DFT results

| compound | space group | system | functional | remark | result |
|---|---|---|---|---|---|
| Pt3RhCo4 | P4/mmm | double counting: fixed, bands: r2scan, kelvin: 600 | r²SCAN+DMFT at 600 K with a fixed double counting | - | DMFT magnetic-ion character of the band-edge states (lesser of the two edge values, 0 if there is no gap or a broad band defines it) 0.00 % |
| Ga4NiCo2Ir | R-3m | - | PET-OMat-S (machine-learned potential) | - | stiffness matrix element C44 22.96 GPa; VRH Poisson's ratio 0.423; longitudinal wave velocity of the polycrystalline aggregate 4.336 km s⁻¹; polycrystalline transverse sound velocity 1.588 km s⁻¹; Debye temperature from elastic constants 229.5 K |
| CoNbZr | Ima2 | - | r²SCAN | - | total magnetic moment per atom 0.00 μ_B/atom |
| BeSe(110) [F-43m]/BaCu2Se2(001) [Pnma] stack | - | - | r²SCAN+rVV10 | - | work per unit area to separate the interface into two free surfaces 0.69 J/m2; shortest interatomic distance across the interface 2.19 angstrom; interface dipole (ID) -0.12 eV |
| Ca5Cr3O12Cl | P63 | - | r²SCAN+U | - | total magnetic moment per atom 0.05 μ_B/atom |
| MoTe2 monolayer/TaN(100) | - | - | r²SCAN+rVV10 | - | out-of-plane spacing between the 2D layer and the electrode 2.882 angstrom; work function Φ of the contact 3.084 eV; vacuum-level shift ΔE_vac upon sheet adsorption 1.060 eV |
| bismuth diselenide | C2/m | - | r²SCAN+rVV10 | - | ρ_calc 7.30 g/cm³; energy relative to competing phases 15 meV/atom; atomization energy per atom 3.00 eV per atom |
| Cs2Y2US6 | C2/m | - | r²SCAN+rVV10 | - | total magnetic moment per atom 0.00 μ_B/atom |
| IrNa2K3O6 | C2/m | - | HSE | - | calculated band-gap energy 0.90 eV |
| AlMo6V2 | C2/m | - | r²SCAN | - | ΔHf -0.10 eV per atom |
| NiErSb | F-43m | at the lattice parameters of ErNiBi | r²SCAN | - | bulk modulus 73 GPa |
| Ti2CO | P4/mmm | - | PBEsol+DMFT | - | maximum dynamically screened moment of a d shell in the paramagnetic state 0.160 Bohr magnetons; max. instantaneous d moment 1.513 Bohr magnetons; quasiparticle mass enhancement factor m*/mb 1.240 |
| Mo5V4 | I4/mmm | (100) slab, 9.1 Å thick film | r²SCAN | - | surface energy σ 3.51 J/m2 |
| zinc molybdate | C2/c | - | r²SCAN+rVV10 | - | effective mass of electrons in the layer plane 3.4 mₑ; density-of-states mass of conduction electrons 4.2 mₑ; conduction band effective density of states Nc at 300 K 2.1e+20 cm^-3; splitting between the lowest and second-lowest conduction bands 0.37 eV; hole effective mass mh* 1.7 mₑ; in-plane effective mass of holes 1.3 mₑ |
| HfRh4Zn2Si | P4/mmm | As substituting for Si, 1 in 4 | optPBE-vdW | doubtful: it includes the strain energy of another functional's geometry | substitution energy 1.27 eV |
| iridium diphosphide | P21/c | vacant P site, 4e (0.34, 0.62, 0.13), under optimal growth conditions for forming this defect | r²SCAN with HSE06 band edges | further charges may be stable | formation energy for EF in the middle of the band gap 2.76 eV |
| CsZnAs | P-6m2 | (11-20) surface, 10.6 Å film | HSE | - | surface ionisation energy 3.60 eV |
| OsLa6I10 | P-1 | neutral vacant La site (site 2 of 3), 34-atom cell, chemical potentials of the pure elements | PET-OMat-S+D3(BJ) (machine-learned potential) | - | formation enthalpy 2.25 eV |
| Cs2W3O12Te | P63 | - | r²SCAN+D4 | - | calculated direct band gap 3.19 eV |
| TlAgHgF6 | P42nm | - | r²SCAN | - | density of states at the Fermi level 0.078 per eV per atom |
| HfMnBa2O6 | Fm-3m | - | r²SCAN+U | - | 11 component of the elastic stiffness tensor in Voigt notation 324 GPa; 12 component of the elastic stiffness tensor in Voigt notation 98.0 GPa; 44 component of the elastic stiffness tensor in Voigt notation 117 GPa |
| Pb2Se5 | P1 | n-type conduction | r²SCAN + spin-orbit coupling | The undoped crystal's own electrons and holes change the coefficient by 10 μV/K or more up to 10¹⁸ per cm³ at 300 K, up to 10¹⁹ at 600 K and up to 10²⁰ at 900 K, and the second set's often at heavier doping and lower temperature too. Those values hang on the gap, and on giving electrons and holes the same relaxation time. r2SCAN usually makes a gap too narrow. HSE06 gives these bands a gap of 0.59 eV | maximum power factor per unit relaxation time (PF/τ) at 300 K 23 ×10¹⁰ W/(m K² s); maximum power factor per unit relaxation time (PF/τ) at 600 K 49 ×10¹⁰ W/(m K² s); maximum power factor per unit relaxation time (PF/τ) at 900 K 66 ×10¹⁰ W/(m K² s) |
| vanadium(V) oxyfluoride | P21/c | self-localized hole | r²SCAN+rVV10 | - | trapping energy 1.00 eV; height of the level above the top of the valence band 2.63 eV; structural distortion energy ΔE_dist 1.63 eV |
| La2AuAl3 | Fmmm | - | r²SCAN | - | density of states at the Fermi level with spin-orbit coupling 0.70 per eV per atom |